Computed values

DFT-r2SCAN gives Sr<sub>3</sub>N<sub>2</sub> (R-3c, #167) a strontium electric field gradient (V<sub>zz</sub>) of 13.3 ×10²¹ V/m², an asymmetry parameter of the electric field gradient at Sr of 0.49, an unsigned quadrupole coupling constant (QCC) of Sr of 98.3 MHz, a highest ν<sub>NQR</sub>(Sr) of 16.1 MHz, a nitrogen electric field gradient (V<sub>zz</sub>) of 1.15 ×10²¹ V/m² and an asymmetry parameter of the electric field gradient at N of 0.00.

r2SCAN+rVV10 predicts that BiSe<sub>2</sub> (C2/m, #12) has a calculated lowest direct bandgap of 1.23 eV and a calculated band gap including spin-orbit coupling of 0.65 eV.

r2SCAN+rVV10 predicts that Li4Ba3Bi4 (Immm) has a modulus of rigidity of 23.8 GPa, an elastic modulus of 57.0 GPa, a negative ratio of transverse to axial strain of 0.20, a ρ<sub>calc</sub> of 6.40 g/cm^3, a modulus of hydrostatic compression of 31.1 GPa and an A^U of 0.40.

DFT-r2SCAN gives Sr2InNbO6 (P21/c) (at 600 K) a frequency below which phonons contribute 50% of κ<sub>L</sub> of 64 1/cm and a frequency below which phonons contribute 90% of κ<sub>L</sub> of 260 1/cm.

r2SCAN+rVV10 and r2SCAN predicts that BiCa<sub>4</sub>SbO (I4mm, #107) has a ⟨ħω_LO⟩ of 29 meV.

DFT-r2SCAN predicts that VW<sub>3</sub>CN (Imm2, #44) (+3% biaxial strain in the (010) plane) has a V/N of 12 Å^3/atom.

r2SCAN+SOC predicts that NiMnGe (P-62m, #189) has an orbital moment per Ni atom (M ∥ c) of 0.003 μ_B and a m<sub>orb</sub>(Ni) for M ∥ a of 0.002 μ_B.

WC predicts that Cd<sub>8</sub>PdNi<sub>3</sub> (Pm-3m, #221) (remark: doubtful) has a DOS within ~0.4 eV of E<sub>F</sub> of 0.454 states/eV per atom.

r2SCAN+rVV10 predicts that Ba<sub>4</sub>KO<sub>5</sub> (Immm, #71) has a modulus of rigidity of 24 GPa and an elastic modulus of 63 GPa.

DFT-r2SCAN gives the (010) surface of Na4MgWN4 (I222) a VBM depth below vacuum of 3.4 eV.

DFT-HSE06 predicts that C3H10N2O3 (P21/c) has a calculated bandgap of 6.8 eV.

DFT-r2SCAN predicts that Au<sub>11</sub>BaGe (C2/m, #12) has a CIE L* of 83, an a* value of 2, a CIELAB b* of 11 and a metric chroma C*<sub>ab</sub> of 11.

DFT-r2SCAN predicts that TiSrBaSeS<sub>3</sub> (P2<sub>1</sub>, #4) has an orientationally averaged effective hole mass (harmonic average) of 1.187 m₀ and a largest normal-mode wavenumber at the simulation cell's Brillouin-zone center of 465.9 1/cm.

DFT-r2SCAN predicts that AlMnZr<sub>2</sub> (P4/mmm, #123) has a CIE L* of 78, an a* value of 5, a CIELAB b* of 5 and a metric chroma C*<sub>ab</sub> of 7.

r2SCAN+SOC predicts that Co<sub>3</sub>Fe<sub>5</sub> (Im-3m, #229) has a spin magnetization of 2.44 T.

DFT-r2SCAN gives NiGdGe<sub>2</sub> (Cmcm, #63) a Gd 5d contribution to N(E<sub>F</sub>) in states per eV per Gd atom of 0.44, a Gd 4f contribution to N(E<sub>F</sub>) in states per eV per Gd atom of 0.049, a Ni 3d contribution to N(E<sub>F</sub>) in states per eV per Ni atom of 0.46, a Ge 4s contribution to N(E<sub>F</sub>) in states per eV per Ge atom of 0.055 and a Ge 4p contribution to N(E<sub>F</sub>) in states per eV per Ge atom of 0.22.